DFT results

1. Ag3Au5S4 (P-1): r2SCAN+rVV10, from the elastic constants longitudinal sound speed of a polycrystal 2.20 km/s, shear sound speed of a polycrystal 0.92 km/s, Debye temperature from the elastic constants 106 K
2. Ba4GeTe2 (I-42d): r2SCAN, from the elastic constants longitudinal sound speed of a polycrystal 3.05 km/s, shear sound speed of a polycrystal 1.76 km/s, Debye temperature from the elastic constants 169 K
3. CoPS (Pca2_1): r2SCAN, from the elastic constants longitudinal sound speed of a polycrystal 8.17 km/s, shear sound speed of a polycrystal 5.19 km/s, Debye temperature from the elastic constants 716 K